According to r²SCAN, InPd2Zr2 (space group P42/mnm) has a unit cell volume of 385.0 Å³ and a number of formula units Z of 4.
At the r2SCAN+rVV10 level, VZnS3 (space group C2221) shows a unit cell volume of 408.2 Å³ and a number of atoms in the cell of 20.
At the r²SCAN level, Sn4Pd5Sr2 (space group Fmmm) shows a unit cell volume of 1021 Å³ and a number of formula units Z of 4.
According to r²SCAN, NbGaO4 (space group F-43m) has a unit cell volume of 599.3 Å³ and a number of atoms in the cell of 24.
According to GGA-PBE, PdSrSb (space group Pnma) has a unit cell volume of 303.6 Å³, a number of atoms in the cell of 12 and a volume per atom of 25.30 Å³.
At the DFT-LDA level, diamond cubic Si (space group Fd-3m) shows a unit cell volume of 159.1 Å³ and a number of atoms in the cell of 8.
At the r²SCAN level, HfBeTe (space group P-3m1) shows a unit cell volume of 125.8 Å³ and a number of atoms in the cell of 6.
According to DFT-LDA, Mg2PbSbBr3 (space group P4/mmm) has a unit cell volume of 198.1 Å³ and a number of atoms in the cell of 7.
At the r²SCAN level, Ge2Sn3 (space group R3m) shows a unit cell volume (hexagonal axes) of 904.2 Å³, a number of formula units Z of 6 and a volume per atom of 30.14 Å³.
According to r²SCAN, rh-In2O3 has a unit cell volume (hexagonal axes) of 384.8 Å³ and a number of atoms in the cell of 30.
According to r²SCAN, NiY3N (space group Cmcm) has a unit cell volume (Z = 4) of 400.8 Å³.
At the GGA-PBE level, Sn2NiAg (space group P-3m1) shows a unit cell volume of 81.45 Å³ and a number of formula units Z of 1.